Computed values

Within PBE, TiMo (space group Cmmm) is found to have a volume of the conventional unit cell (4 atoms) of 64.09 Å³.

RbF (space group F-43m) was studied in r²SCAN, where its conventional cell volume (8 atoms) equals 236.6 Å³.

Within r2SCAN+rVV10, Ca(OH)I (space group Pnma) is found to have a unit cell volume (Z = 4) of 310.9 Å³.

LaTaO4 (space group Cmmm) was studied in r²SCAN, where its unit cell volume equals 177.5 Å³ and its number of formula units Z equals 2.

La4NiMn3O12 (space group R-3) was studied in r2SCAN+rVV10, where its unit cell volume (hexagonal axes) equals 698.4 Å³, its number of atoms in the cell equals 60 and its volume per atom equals 11.64 Å³.

Al3GaSb3P (space group R3m) was studied in r²SCAN, where its unit cell volume (hexagonal axes, 24 atoms) equals 644.7 Å³ and its volume per atom equals 26.86 Å³.

Ag2SnS2Te (space group Cmc2_1) was studied in r²SCAN, where its cell volume equals 653.4 Å³ and its number of atoms in the cell equals 24.

Within PBE+D3(BJ), ScB3N4 (space group Imm2) is found to have a conventional cell volume (16 atoms) of 166.4 Å³ and a volume per atom of 10.40 Å³.

Li2CrOCl5 (space group Cm) was studied in HSE06, where its volume of the unit cell equals 410.8 Å³ and its number of formula units Z equals 2.

Within r²SCAN, HfTiO4 (space group P21/c) is found to have a unit cell volume (12 atoms) of 137.4 Å³ and a volume per atom of 11.45 Å³.

LaScGe2O7 (space group C2) was studied in r²SCAN, where its unit-cell volume (Z = 2) equals 301.8 Å³ and its volume per atom equals 13.72 Å³.

Fe2OsO6 (space group Pbcn) was studied in r2SCAN+U, where its volume of the unit cell (36 atoms) equals 374.8 Å³ and its volume per atom equals 10.41 Å³.

Li2BaGe (space group Pmmn) was studied in r2SCAN+rVV10, where its volume of the conventional unit cell equals 197.7 Å³ and its number of formula units Z equals 2.

LaAgW2O8 (space group C2/m) was studied in PBEsol, where its unit-cell volume equals 653.6 Å³ and its number of atoms in the cell equals 48.

Within PBE, HfVCN (space group R3m) is found to have a volume of the conventional unit cell (hexagonal axes, Z = 3) of 126.4 Å³.

Ge2CSi5 (space group I-4) was studied in PBEsol, where its volume of the conventional unit cell equals 280.4 Å³, its number of formula units Z equals 2 and its volume per atom equals 17.53 Å³.

Within PBEsol, GaScO3 (space group P3m1) is found to have a volume of the conventional unit cell (5 atoms) of 54.94 Å³ and a volume per atom of 10.99 Å³.

Within PBEsol, Ba2CuAu (space group R3m) is found to have a volume of the conventional unit cell (hexagonal axes) of 432.5 Å³, a number of formula units Z of 3 and a volume per atom of 36.04 Å³.

Within r²SCAN, Ge2Sb2Se5 (space group Cm) is found to have a unit-cell volume of 480.1 Å³ and a number of atoms in the cell of 18.

LiSr2IrO6 (space group I4/m) was studied in r²SCAN, where its unit cell volume equals 241.6 Å³ and its number of atoms in the cell equals 20.

Ba2ZnAgPb2 (space group C2/m) was studied in SevenNet-l3i5 (machine-learned potential), where its cell volume (Z = 4) equals 827.5 Å³ and its volume per atom equals 34.48 Å³.

Within PBEsol, LaPtSi (space group I41md) is found to have a volume of the conventional unit cell (12 atoms) of 259.2 Å³.

Within PBEsol, In2GaAlAs4 (space group P3m1) is found to have a volume of the conventional unit cell (8 atoms) of 203.3 Å³.

In2GaAlO6 (space group P-6m2) was studied in PET-OMAD-S (machine-learned potential), where its cell volume equals 112.6 Å³ and its number of formula units Z equals 1.

Within PET-MAD-S 1.6 (machine-learned potential), Zn4Te3S (space group P-43m) is found to have a unit cell volume of 208.6 Å³ and a number of formula units Z of 1.

Within PBEsol, In7Si2O8 (space group Fm-3m) is found to have a unit cell volume of 1102 Å³ and a number of formula units Z of 4.

Within r²SCAN, Y4B (space group Cmcm) is found to have a conventional cell volume of 540.4 Å³ and a number of formula units Z of 4.

Within r²SCAN, Ti8Ni3Ag (space group P4/mmm) is found to have a volume of the unit cell (12 atoms) of 181.4 Å³.

Within EAM (force field), MoFeNi (space group P3m1) is found to have a unit-cell volume of 40.39 Å³ and a number of atoms in the cell of 3.

Within HSE06, CdMgZnSSe2 (space group Cc) is found to have a unit-cell volume of 597.3 Å³ and a number of atoms in the cell of 24.

MoFe2Co2 (space group P-1) was studied in EAM (force field), where its conventional cell volume equals 61.24 Å³, its number of formula units Z equals 1 and its volume per atom equals 12.25 Å³.

Within MACE-MPA-0 (machine-learned potential), BaInZnGa2 (space group F222) is found to have a unit cell volume (Z = 4) of 489.6 Å³.